Compound	Space group	Case	Theory	Remark	Result
Au2AlSn	R-3m, rhombohedral	119Sn nuclear gamma resonance (NGR) spectrum	DFT-r2SCAN	-	tin isomer shift referenced to SnO2 or CaSnO3 2.56 mm/s; quadrupole splitting (QS) at the Sn site 0.70 mm/s; electric field gradient Vzz at Sn -8.50 ×10²¹ V/m²; quadrupole asymmetry parameter for tin 0.00
antifluorite Na2S	Fm-3m	-	G0W0 from r2SCAN	-	calculated smallest direct gap from G0W0 with spin-orbit coupling 4.77 eV; calculated G0W0+SOC direct–fundamental gap difference 0.00 eV
cubic Cu3VS4(100)/cubic SrO(100) interface	-	-	r2SCAN+rVV10	-	shortest interfacial contact distance 1.83 angstrom
magnesium dimolybdate	P2_1, monoclinic	mobile electrons	HSE06 + SOC	The electrons are so heavy that they may hop rather than move in bands, which the calculation assumes	peak τ-scaled power factor σS²/τ at 300 K 4.6 ×10¹⁰ W/(m K² s); peak τ-scaled power factor σS²/τ at 600 K 4.7 ×10¹⁰ W/(m K² s); peak τ-scaled power factor σS²/τ at 900 K 4.5 ×10¹⁰ W/(m K² s)
TlPuGeS4	P-1, triclinic	-	r2SCAN+rVV10	-	V/N 25.2 Å³ per atom
CdZnTe2	Pm, monoclinic	-	DFT-r2SCAN	-	volumetric mass density 5.657 g/cm3; mean nearest-neighbor separation 2.692 angstrom; cell parameter a 7.352 angstrom; cell length b 8.938 angstrom; c lattice constant 7.737 angstrom; β (conventional cell) 90.01 °
ZnIn2TeSe3	P1, triclinic	substitutional nitrogen on the selenium site, at (0.39, 0.92, 0.26), Wyckoff 1a	r2SCAN+rVV10 with HSE06 band edges	further charges may be stable	number of unpaired electrons in the 0 charge state 1; number of unpaired electrons in the -1 charge state 0.00
NbMoWAl	P4/mmm, tetragonal	SL with (m, n) = (1, 1)	r2SCAN+SOC	-	E_form -0.01 eV atom⁻¹
ZrCoRh2	I4/mmm, tetragonal	double counting: fixed, bands: r2scan, kelvin: 600	r2SCAN+DMFT at 600 K with a fixed double counting	-	magnetic-ion share of the DMFT DOS at the gap edge where that share is smaller (0 if gapless or if a wide band sets the gap) 0.00 %
ZrCuSiAs-type LaZnAsO	P4/nmm, tetragonal	temperature: 300, bands: hse06, carriers: electrons, doping: 19	strained cells' levels (r2SCAN, without spin-orbit coupling)	-	deformation potential constant E1 for electrons 3.3 eV
YbNi5	P6/mmm, hexagonal	-	DFT-r2SCAN	-	avg. Bader charge (Yb) 1.49 e; avg. Bader charge (Ni) -0.30 e
CuAl3P2Se2	P-4m2	Se vacancy	DFT-HSE06	-	(2+/0) transition level above the valence band 0.31 eV; (2+/0) transition level below the conduction band 1.60 eV; (0/1−) acceptor level above the valence band 1.07 eV; (0/1−) acceptor level below the conduction band 0.83 eV; (1−/2−) double acceptor level above the valence band 1.75 eV; (1−/2−) double acceptor level below the conduction band 0.16 eV
Ca2PdAl7	P-4m2	-	DFT-r2SCAN	-	mean atoms-in-molecules (AIM) basin volume for Ca 14.6 Å3; mean atoms-in-molecules (AIM) basin volume for Pd 28.8 Å3; mean atoms-in-molecules (AIM) basin volume for Al 20.5 Å3
Sc8As3PTe4	R-3m, rhombohedral	-	DFT-r2SCAN	-	interband ε2 at 0.5 eV 5.7; interband ε2 at 0.75 eV 3.0; interband ε2 at 1 eV 2.0; interband ε2 at 1.25 eV 4.9; interband ε2 at 1.5 eV 10; interband ε2 at 2 eV 8.3
In2GaF5	C2/c, monoclinic	-	r2SCAN+rVV10	-	bulk modulus 21 GPa
aluminium vanadate	Cmcm, orthorhombic	-	DFT-r2SCAN	-	hole effective mass along a 1.4 m_0; hole mass along the b-axis 2.5 m_0; c-axis hole effective mass 3.4 m_0